{"formula": "monoclinic AlInZnS4", "sg": "P21/m", "xc": "derived from HSE06, and from the study of doping limits (r²SCAN+rVV10, against HSE06's band edges)", "span between the two doping limits [eV]": 1.20}
{"formula": "orthorhombic silicon diphosphide", "sg": "Pnma", "xc": "derived from HSE06, and from the study of doping limits (r²SCAN+rVV10, against HSE06's band edges)", "span between the two doping limits [eV]": 2.46}